Simulation summary

With r2SCAN, we obtain for trigonal Ba3HfSn2O9 (space group P-3m1) a B/G ratio of 1.58, a longitudinal acoustic velocity of 6.31 km s⁻¹, a transverse elastic wave velocity v_t of 3.70 km s⁻¹, an average speed of sound of 4.10 km s⁻¹, a Debye temperature θ_D of 504 K and a theoretical minimum κ_L of 1.3 W/m·K.
Calculations on two-layer CaPSe3 with r2SCAN+rVV10 (remark: this method failed a lab check: work of separation) yield a work of adhesion (W_ad) of 0.218 J m-2.
With r2SCAN, we obtain for monoclinic Eu2AlTiO6 (space group P21/c) an electron occupation of the 3d subshell per titanium atom of 2.0, a Ti 3d-band center vs. E_F (occupied states) of -5.37 eV, an electron occupation of the 2p subshell per oxygen atom of 4.9 and an O 2p-band center vs. E_F (occupied states) of -4.35 eV.
With r2SCAN, we obtain for triclinic Ag2CdSnTe3S (space group P1) a ΔE_f of -0.30 eV/atom.
Calculations on a neutral Si vacancy defect (Vac_Si) in tetragonal Zr5TaSi4 (space group P4/m) (30-atom cell, chemical potentials of the pure elements) with PBEsol yield a formation energy of 3.75 eV.
With r2SCAN+rVV10, we obtain for monoclinic Cs2YAcS4 (space group P2/m) an electron occupation of the 5p subshell per cesium atom of 5.9, a centre of gravity of the occupied Cs 5p states with respect to the top of the valence band of -7.75 eV, an electron occupation of the 4d subshell per yttrium atom of 1.6, an electron occupation of the 6d subshell per actinium atom of 1.8, an electron occupation of the 5f subshell per actinium atom of 0.5 and a centre of gravity of the occupied Ac 5f states with respect to the top of the valence band of -2.15 eV.
Calculations on monoclinic Pd6AuSn2 (space group C2/m) with r2SCAN yield a calculated band gap with SOC of 0.00 eV.
Calculations on a-(ZrO2)0.693(La2O3)0.307 with r2SCAN+rVV10 (remark: a learned potential made the glass) yield a ρ of 5.76 g/cm^3.
With HSE06, we obtain for tetragonal PtRhCu6 (space group P4/mmm) a N(E) within ~0.2 eV of E_F of 0.400 states/eV per atom.
With r2SCAN, we obtain for tetragonal In2Pd3Zn (space group P4/mmm) an e-ph resistivity at 300 K (I ∥ ab) of 10.32 μΩ-cm, a ρ_c (phonon-limited, 300 K) of 11.15 μΩ-cm, a total EPC strength λ of 0.459 and an average distance an electron travels between collisions at 300 K of 11.16 nm.
Calculations on monoclinic Cm2SCl4 (space group C2/c) with r2SCAN yield an average Bader charge of Cm of 2.03 e, a mean Bader charge on sulfur atoms of -1.18 e and a mean Bader charge on chlorine atoms of -0.72 e.
With r2SCAN with HSE06 band edges, we obtain for Fe2B on AlN(0001) (remark: this method failed its lab check) a Schottky barrier to the conduction band of 2.67 eV and a Schottky barrier to the valence band of 2.94 eV.